| crystal | space group | functional | result |
|---|---|---|---|
| Se2O2F2 | C2 | r²SCAN+rVV10 | vertical distance between the top and bottom atoms of a layer 4.13 Å; center-to-center distance between adjacent layers in the bulk 5.61 Å; distance of closest approach between atoms of different layers 2.93 Å |
| orthorhombic InBa4N | Cmcm | r²SCAN+rVV10 | vertical distance between the top and bottom atoms of a layer 7.63 Å; center-to-center distance between adjacent layers in the bulk 10.45 Å; distance of closest approach between atoms of different layers 4.11 Å |
| monoclinic SrSe2F10 | C2/c | r²SCAN+rVV10 | vertical distance between the top and bottom atoms of a layer 6.41 Å; center-to-center distance between adjacent layers in the bulk 7.70 Å; distance of closest approach between atoms of different layers 2.77 Å |
| monoclinic Pt2CaBa3 | C2/m | r²SCAN+rVV10 | vertical distance between the top and bottom atoms of a layer 3.84 Å; center-to-center distance between adjacent layers in the bulk 7.13 Å; distance of closest approach between atoms of different layers 4.62 Å |
| Ba(NH3)2(BH4)2 | Pnc2 | r²SCAN+rVV10 | vertical distance between the top and bottom atoms of a layer 6.18 Å; center-to-center distance between adjacent layers in the bulk 6.65 Å; distance of closest approach between atoms of different layers 1.98 Å |
| ScInS3 | Cmc21 | r²SCAN+rVV10 | vertical distance between the top and bottom atoms of a layer 7.17 Å; center-to-center distance between adjacent layers in the bulk 9.51 Å; distance of closest approach between atoms of different layers 3.75 Å |
| monoclinic RhBrCl2 | C2/m | r²SCAN+rVV10 | vertical distance between the top and bottom atoms of a layer 2.80 Å; center-to-center distance between adjacent layers in the bulk 5.77 Å; distance of closest approach between atoms of different layers 3.62 Å |
| BaCaNi3 | P3m1 | r²SCAN+rVV10 | vertical distance between the top and bottom atoms of a layer 4.62 Å; layer strain upon isolation from the bulk 0.2 %; center-to-center distance between adjacent layers in the bulk 8.59 Å; distance of closest approach between atoms of different layers 4.53 Å |